Crystal  Space group  Case  Method  Remark  me* [m_0]
C4H4Cl2HgN2O  P21/c  at 4.5 GPa  LDA  -  1.49
ZnFeGe2O6  #15  -  r2SCAN+U  -  0.34
LaAg2MnCl8  P-1  -  r2SCAN+U+rVV10  -  5.60
Rb2K2AgAuP2  #5  SL with (m, n) = (1, 1)  r2SCAN  -  0.37
La7Nb3W4O30  P-1  -  r2SCAN  -  8.10
SrPbSO6  #149  -  r2SCAN  -  0.45
KFeSe2  #15  ε_biax = -0.75% in the (001) plane  r2SCAN  -  3.07
barium magnesium tantalate  #164  -  r2SCAN  -  0.93
SrCaO2  #164  -  PBEsol  -  0.73
Sr2AuBiO6  #12  -  HSEsol  -  0.60
SrCuH2F8  #2  -  r2SCAN  -  27.00
SnPbMg2Se2Te2  P3m1  -  TASK  -  0.49
Mg6ZrO8  Fm-3m  -  r2SCAN+D3(BJ)  -  0.38
Sr3SSe2  #71  -  PBEsol  doubtful  0.38
hilgardite-4M (Ca2B5O9Cl·H2O)  -  -  r2SCAN  -  0.57
Al2NP  #26  -  WC  -  0.25